Simulation summary

According to r²SCAN, TaIr2Zn in I4/mmm has an atomic volume of 14.8 A^3/atom. According to PBE+D3, ZnCr2O4 in Fd-3m (remark: in its own antiferromagnetic order) has a net magnetic moment μ of 0.00 μB/atom. At the PET-MAD-S 1.6 (machine-learned potential) level, Li6Ba4TaNbN8 in C2 shows a formation enthalpy of -1.05 eV atom⁻¹. At the r2SCAN+U level, LiSrFeF6 in P21/c shows an average Bader charge of Li of 0.92 e, an average Bader charge of Sr of 1.75 e, an average Bader charge of Fe of 2.13 e and an average Bader charge of F of -0.80 e.